RbZn2(BO3)Br2 [R32], at 300 K by DFT-r2SCAN -> 50% thermal conductivity accumulation frequency 52 1/cm, 90% thermal conductivity accumulation frequency 160 1/cm
InP3O9 [Cc], at 300 K by DFT-r2SCAN -> 50% thermal conductivity accumulation frequency 45 1/cm, 90% thermal conductivity accumulation frequency 250 1/cm
Ti6Ge5 [Ibam], at 300 K by DFT-r2SCAN -> 50% thermal conductivity accumulation frequency 77 1/cm, 90% thermal conductivity accumulation frequency 192 1/cm
stannite-type Cu2CdSiTe4, at 600 K by r2SCAN+rVV10 -> 50% thermal conductivity accumulation frequency 28 1/cm, 90% thermal conductivity accumulation frequency 74 1/cm
MnPS4 [C2/m], at 600 K by r2SCAN+rVV10 -> 50% thermal conductivity accumulation frequency 92 1/cm, 90% thermal conductivity accumulation frequency 213 1/cm
MgGaAlTe2Se2 [P1], at 600 K by r2SCAN+rVV10 -> 50% thermal conductivity accumulation frequency 35 1/cm, 90% thermal conductivity accumulation frequency 78 1/cm
barium zirconium titanium nitride Ba2ZrTiN4 [P4mm], at 600 K by DFT-r2SCAN -> 50% thermal conductivity accumulation frequency 60 1/cm, 90% thermal conductivity accumulation frequency 428 1/cm
PrVO4 [I41/amd], at 300 K by DFT-r2SCAN -> 50% thermal conductivity accumulation frequency 62 1/cm, 90% thermal conductivity accumulation frequency 162 1/cm